Compound, Symmetry, Functional, Ratio of bulk to shear moduli (K/G), Speed of sound (longitudinal) [km s⁻¹], Transverse sound velocity [km s⁻¹], Debye velocity [km s⁻¹], ΘD [K], Theoretical minimum κL [W/mK]
TaFeRuAl, F-43m, r2SCAN, 1.66, 6.33, 3.66, 4.06, 506, 1.3
C7H2BrF4NO, P-1, r2SCAN+rVV10, 2.14, 3.30, 1.77, 1.98, 261, 0.75